Calculated properties

| crystal | symmetry | theory | a-axis CTE at 300 K [10⁻⁶/K] | α_b (300 K) [10⁻⁶/K] | c-axis CTE at 300 K [10⁻⁶/K] |
|---|---|---|---|---|---|
| rhombohedral Ba3Lu4O9 | R3 | r2SCAN | 8.5 | 8.5 | 10.4 |